Calculated properties

compound & space group & theory & remark & result \\
\hline
Li$_{4}$Rh$_{4}$PbSi$_{3}$ & I4mm, #107 & PBEsol+DMFT & - & Sommerfeld coefficient γ 6.10 mJ/(mol K²) \\
Sr$_{4}$Rh$_{2}$Au$_{2}$CN & I4/mmm, #139 & PBEsol+DMFT & - & Sommerfeld coefficient γ 7.47 mJ/(mol K²) \\
Cr$_{2}$Ru & Fd$\bar{3}$m, #227 & PBEsol+DMFT & - & Sommerfeld coefficient γ 6.375 mJ/(mol K²) \\
PaFeAl$_{2}$ & Cmcm, #63 & r2SCAN, quasi-harmonic to first order, at constant pressure, with the electrons' part, if any & - & r2SCAN isobaric heat capacity at 300 K 94.0 J/(mol K) \\
a-C$_{53}$Si$_{47}$ (density 2.406 g/cm³) & - & r2SCAN+rVV10 & a learned potential made the glass; the glass is under strong stress & vibrational entropy at 300 K 1.36 k_B per atom; zero-point vibrational energy 98.0 meV/atom \\
La$_{3}$Co$_{2}$Ga$_{2}$N$_{3}$ & I4/mmm, #139 & r2SCAN meta-GGA & - & hull distance 72 meV/atom; cohesive energy per atom 5.07 eV/atom; N(E$_{F}$) 0.39 per eV per atom; Sommerfeld constant without mass enhancement 9.2 mJ/(mol K²); calculated density 7.09 g/cc \\
V$_{5}$Ru$_{6}$Ga & Cmmm, #65 & r2SCAN meta-GGA & - & hull distance 15 meV/atom; cohesive energy per atom 5.72 eV/atom; N(E$_{F}$) 0.70 per eV per atom; Sommerfeld constant without mass enhancement 19.8 mJ/(mol K²); calculated density 9.62 g/cc \\
Ba3SSe2 & P-3m1 & PET-OMAD-S (machine-learned potential) & - & entropy at 298.15 K 267.90 J/(mol K) \\